With HSE06, we obtain for CsRb2At3 [P-3m1] a cell volume V of 348.4 Å³ and a number of atoms in the cell of 6.

Calculations on Ti5CN4 [R-3m] with MACE-MPA-0 (machine-learned potential) yield a cell volume V (hexagonal axes) of 290.0 Å³, a number of formula units Z of 3 and a volume per atom of 9.667 Å³.

With HSEsol, we obtain for orthorhombic Ti$_{4}$SiCN [Cmc2$_{1}$] a unit cell volume (28 atoms) of 334.4 Å³ and a volume per atom of 11.94 Å³.

With PBE, we obtain for Cu3TaSe2S2 [Cmm2] a unit-cell volume of 361.1 Å³ and a number of formula units Z of 2.